Computed values

Compound	Space group	Functional	Remark	Result
CdCo4Si3	R3	r²SCAN	another spin order may be lower	net magnetic moment 2.25 μB per formula unit
U3Ni3Sn4	I-43d	r²SCAN	-	magnetic moment per formula unit 0.00 μB
FeMnCeGe2	I-4m2	PBEsol	doubtful; another spin order may be lower	magnetic moment 2.95 μB/formula unit
orthorhombic lanthanum gallate	-	HSE06	-	total spin moment 0.00 μB per formula unit
V2CoMgO7	C2	r²SCAN	-	magnetic moment 0.00 μB per formula unit
HfSc2CO2	P63/mmc	LDA	-	net moment per formula unit 0.00 μB
Ir4NiLa	Ima2	r²SCAN	-	magnetic moment per formula unit 0.00 μB
Mn6K2O13	C2/m	PBE+U	another spin order may be lower	magnetic moment per formula unit 18.00 μB
Tl2Mg3(CN2)4	C2/m	r²SCAN+rVV10	-	net magnetic moment per formula unit 0.00 μB
Al2ZnSrS5	C2/m	r²SCAN	-	magnetic moment 0.00 μB/formula unit
Ca2Ta2O6F	Fd-3m	r²SCAN	-	net moment 1.0 μB per formula unit
strontium metaniobate	P-31m	r²SCAN	-	total spin moment per formula unit 0.00 μB
Zn6Co6Y	Immm	r²SCAN	-	total spin moment per formula unit 8.69 μB
CaMgIr4	F-43m	r²SCAN	-	magnetic moment 0.91 μB/formula unit
Al3GaO6	Pmn21	r²SCAN	-	total magnetic moment per formula unit 0.00 μB
Rh3Ba2O8	C2/m	r²SCAN	-	magnetic moment 0.00 μB per formula unit
Sn3InRbGe2	Cmc21	r²SCAN	-	total magnetic moment per formula unit 0.00 μB
Co5IrSc6	Cmmm	PBEsol	-	total magnetic moment 0.40 μB per formula unit
NaScCrO4	P21	PBE+U	another spin order may be lower	magnetic moment 2.00 μB per formula unit
Ba3CsSi4	P21/m	r²SCAN+rVV10	-	net magnetic moment 0.00 μB/formula unit
Cu4Ni3Rh	I4/mmm	LDA	another spin order may be lower	total spin moment per formula unit 1.14 μB
IrHo	Pm-3m	vdW-DF2	4f moments left out	magnetic moment 0.00 μB/formula unit
TiAgLaO4	P4/nmm	r²SCAN	-	total spin moment per formula unit 0.00 μB
CrVGe2O8	Imm2	PBEsol	another spin order may be lower	total spin moment per formula unit 3.0 μB
CdNi5	P4/mmm	r²SCAN	another spin order may be lower	magnetic moment per formula unit 3.23 μB
NiCsO2	Fd-3m	r²SCAN+U	-	total magnetic moment per formula unit 0.00 μB
cobalt niobate	Pbcn	r²SCAN+U	-	net magnetic moment 3.00 μB per formula unit
Nd2BaS4	I-42d	r²SCAN	4f moments left out	net moment 0.00 μB per formula unit
GaSi5	R-3m	r²SCAN	-	magnetic moment 0.00 μB per formula unit
InNaSi2O6 pyroxene	-	r²SCAN+rVV10	-	magnetic moment per formula unit 0.00 μB
SnFe3	Fm-3m	r²SCAN	-	net moment per formula unit 7.23 μB
Sc2NbVO7	Cm	r²SCAN	another spin order may be lower	magnetic moment per formula unit 2.00 μB